Calculated properties

formula, symmetry, system, method, result, lab value
Sc2Zn, Cmcm, -, vdW-DF-cx, DOS near EF (about ±0.2 eV) 1.005 states/eV per atom, -
KNdTe4, "P4/nbm, #125", -, r2SCAN+rVV10, principal component of the electric field gradient at the potassium site -0.28 ×10²¹ V/m²; EFG asymmetry (K) 0.00; magnitude of e²qQ/h at the K site 0.411 MHz; frequency of the uppermost K NQR line 0.206 MHz; principal component of the electric field gradient at the tellurium site 72.4 ×10²¹ V/m²; EFG asymmetry (Te) 0.16, -
Sr4Ti4O11, Amm2, -, r2SCAN+U, volume 12.7 Å³/atom, -
K2AgZnCl5, "Cmc21, #36", -, r2SCAN+rVV10 shifted to the HSE06 gap, n∞ 1.72; electronic dielectric constant 2.97; RI at 589 nm 1.75; static electronic birefringence 0.013; birefringence at 589 nm 0.014; Abbe's number 42, -
Nb3CN2, Amm2, -, LAK, DOS near EF (about ±0.2 eV) 0.216 states/eV per atom, -
hexagonal close-packed Ti, -, -2.4% axial strain along [1-100] at fixed cross-section, r2SCAN meta-GGA, total EPC strength λ 0.579; conduction-electron mean free path at 300 K 2.897 nm, "unstrained Ti (P63/mmc): electron–phonon coupling constant 0.38 (by McMillan's formula, from Tc and Debye temperature, mu* = 0.13)"
Sr9Cu2Zn4O14, "C2/m, #12", "Fe-on-Zn substitution (Fe_Zn), crystallographic site 4i, (x, y, z) = (0.39, 0, 0.8)", HSE06 hybrid DFT, donor level (+1/0) above Ev 2.38 eV; donor level (+1/0) below Ec 1.25 eV, -
Ba2SrBiO6, "R-3, #148", -, r2SCAN meta-GGA, DOS at EF 0.58 per eV per atom, -